First-principles data

Compound  Space group  Case  Theory  Result
NiMnO<sub>2</sub>F<sub>2</sub>  P2/c  at 300 kelvin  r²SCAN+U  cutoff frequency for 50% of the phonon heat transport 98 cm^-1; cutoff frequency for 90% of the phonon heat transport 240 cm^-1
CsTmP4O12·6H2O  C2/c  -  DFT-r2SCAN  3p-projected electron count per P site in the occupied bands 1.1; occupied P 3p band center relative to the valence band maximum -5.41 eV; 2p-projected electron count per O site in the occupied bands 5.0; occupied O 2p band center relative to the valence band maximum -2.68 eV